{"compound": "intermetallic ThNi", "space_group": "Pnma, no. 62", "method": "r²SCAN", "mean Bader charge on thorium atoms [e]": 1.23, "mean Bader charge on nickel atoms [e]": -1.23}
{"compound": "CaAg(SeO4)2", "space_group": "C2/m", "method": "r²SCAN", "mean Bader charge on silver atoms [e]": 1.17, "mean Bader charge on calcium atoms [e]": 1.69, "mean Bader charge on selenium atoms [e]": 2.98, "mean Bader charge on oxygen atoms [e]": -1.10}
{"compound": "tristrontium dibismuthide", "space_group": "R3̄, no. 148", "system": "for T = 600 K", "method": "r2SCAN+rVV10", "remark": "metallic, and in good metals electrons carry most of the heat; the lattice part leaves out scattering by electrons, so may be too high", "phononic part of the thermal conductivity for heat flow along the crystallographic a axis [W/(m·K)]": 0.54, "b-axis lattice thermal conductivity [W/(m·K)]": 0.54, "phonon thermal conductivity parallel to c [W/(m·K)]": 0.50}
{"compound": "Cu₂SiO₃", "space_group": "Cmc2₁, no. 36", "method": "HSE06", "calculated smallest direct band-gap energy Eg,dir [eV]": 3.21, "bandgap calculated with spin–orbit coupling (SOC) [eV]": 2.96}
{"compound": "B₃AsO₆", "space_group": "C2, no. 5", "method": "r²SCAN", "minimum B–O interatomic distance [Å]": 1.33, "minimum As–O interatomic distance [Å]": 1.77}
{"compound": "calcium iridium oxide Ca₂Ir₃O₈", "space_group": "R3̄m, no. 166", "system": "Ag atom occupying a Ca lattice site, 1 in every 4 substituted", "method": "MACE-MPA-0 (machine-learned potential)", "substitutional energy [eV]": 6.06}
{"compound": "scandium iridium silicide ScIr₃Si₇", "space_group": "R3̄c, no. 167", "method": "r²SCAN", "principal component of the electric field gradient at the scandium site [×10²¹ V/m²]": 1.35, "EFG asymmetry (Sc)": 0.00, "magnitude of e²qQ/h at the Sc site [MHz]": 7.16, "highest Sc NQR frequency [MHz]": 1.53}
{"compound": "CsNa₃U₄Mo₂O₂₀", "space_group": "P1̄, no. 2", "method": "r²SCAN", "hole effective mass at 14 degrees from the crystallographic a direction [m0]": 2.4, "effective hole mass at 14 degrees from the direction perpendicular to the a–c plane [m0]": 3.5}
{"compound": "C₄H₈N₂O₃", "space_group": "P2₁, no. 4", "method": "r2SCAN+rVV10", "me* at 17° from c [m0]": 1.8, "b-axis electron effective mass [m0]": 4.5, "me* at 17° from the (100) plane normal [m0]": 5.9}
{"compound": "Cr2TiS4", "space_group": "Cm", "method": "r²SCAN", "minimum Cr–S interatomic distance [Å]": 2.38, "minimum Ti–S interatomic distance [Å]": 2.39}
{"compound": "potassium thioantimonate", "space_group": "I4̄3m, no. 217", "method": "r2SCAN+rVV10", "remark": "elastically unstable", "elastic modulus c11 [GPa]": 45.6, "elastic modulus c12 [GPa]": 7.0, "elastic modulus c44 [GPa]": -1.2}
{"compound": "C₄H₄ClN₃", "space_group": "P2₁/c, no. 14", "method": "r2SCAN+rVV10", "Cl 3p PDOS per atom integrated over occupied states": 5.1, "centre of gravity of the occupied Cl 3p states with respect to the top of the valence band [eV]": -3.62}
{"compound": "intermetallic ScNi₂In", "space_group": "P6₃/mmc, no. 194", "method": "r²SCAN", "resistivity–mean free path product along the worst axis [×10⁻¹⁶ Ω m²]": 16.1}
{"compound": "intermetallic Pd₁₂PtSn₃", "space_group": "P4/mmm, no. 123", "method": "r²SCAN", "volume-normalised absorption cross-section of a small spherical particle in water over 400–700 nm [μm²/μm³]": 15, "volume-normalised absorption cross-section of a small spherical particle in water over 700–1350 nm [μm²/μm³]": 3.6}
{"compound": "Y2RhIr3Si4", "space_group": "P-4m2", "method": "r²SCAN", "elastic modulus c11 [GPa]": 322, "elastic modulus c12 [GPa]": 144, "elastic modulus c13 [GPa]": 102, "elastic modulus c33 [GPa]": 303, "elastic modulus c44 [GPa]": 106, "elastic modulus c66 [GPa]": 150}
{"compound": "intermetallic NaZnBi₆", "space_group": "R3m, no. 160", "method": "r²SCAN", "net magnetization [μ_B/atom]": 0.00}